DFT results

PdIr3Ca2As4 (P-4m2) by r²SCAN -> interband ε_2 at 3 eV 8.1, interband ε_2 at 5 eV 6.8
Ni2Zr2As3 (C2/m) by r²SCAN -> interband ε_2 at 3 eV 14, interband ε_2 at 5 eV 11
Ni9AlSi2 (P4/mmm) by r²SCAN -> interband ε_2 at 3 eV 8.8, interband ε_2 at 5 eV 8.0
ZnRuZrSc (P4mm) by r²SCAN -> interband ε_2 at 0.5 eV 16, interband ε_2 at 0.75 eV 15, interband ε_2 at 1 eV 20, interband ε_2 at 1.25 eV 23, interband ε_2 at 1.5 eV 25, interband ε_2 at 2 eV 25
SrMg3Pt (P21/m) by r²SCAN -> interband ε_2 at 3 eV 5.6, interband ε_2 at 5 eV 2.7
Sn4IrRh3 (Pm) by r²SCAN -> interband ε_2 at 0.5 eV 12, interband ε_2 at 0.75 eV 9.2, interband ε_2 at 1 eV 20, interband ε_2 at 1.25 eV 28, interband ε_2 at 1.5 eV 22, interband ε_2 at 2 eV 17
Pt5RhNi4 (P4/mmm) by r²SCAN -> interband ε_2 at 0.5 eV 87, interband ε_2 at 0.75 eV 56, interband ε_2 at 1 eV 44, interband ε_2 at 1.25 eV 37, interband ε_2 at 1.5 eV 34, interband ε_2 at 2 eV 22
PtRh2B2 (Cc) by r²SCAN -> interband ε_2 at 0.5 eV 99, interband ε_2 at 0.75 eV 37, interband ε_2 at 1 eV 28, interband ε_2 at 1.25 eV 23, interband ε_2 at 1.5 eV 23, interband ε_2 at 2 eV 15
BiTi5 (P-62m) by r²SCAN -> interband ε_2 at 0.5 eV 48, interband ε_2 at 0.75 eV 38, interband ε_2 at 1 eV 45, interband ε_2 at 1.25 eV 34, interband ε_2 at 1.5 eV 28, interband ε_2 at 2 eV 24
Sn2Zr2Hf (P4/mbm) by r²SCAN -> interband ε_2 at 3 eV 13, interband ε_2 at 5 eV 9.7
CaMo13P9 (P-6m2) by r²SCAN -> interband ε_2 at 3 eV 17, interband ε_2 at 5 eV 12
AlTi2HfN (P4/mmm) by r²SCAN -> interband ε_2 at 3 eV 18, interband ε_2 at 5 eV 6.3